Calculated properties

- V2WMn2 (space group R-3m): PET-OMat-S (machine-learned potential) cell volume (hexagonal axes, 15 atoms) 192.9 Å³
- ScHfTi (space group P-6m2): DFT-PBE unit cell volume 62.73 Å³, number of atoms in the cell 3
- RuCoNi2 (space group Cm): DFT-PBEsol conventional cell volume 90.27 Å³, number of formula units Z 2
- La2Mn2Al2C (space group C2/m): MACE-MPA-0 (machine-learned potential) unit cell volume 273.7 Å³, number of atoms in the cell 14, volume per atom 19.55 Å³